Al13Fe3 in R3c, No. 161, 57Fe Mössbauer spectrum / r2SCAN / isomer shift (IS) at the Fe site relative to α-Fe 0.15 mm/s / Fe quadrupole splitting 0.51 mm/s / electric field gradient Vzz at Fe 3.07 ×10²¹ V/m² / asymmetry parameter of the electric field gradient at Fe 0.07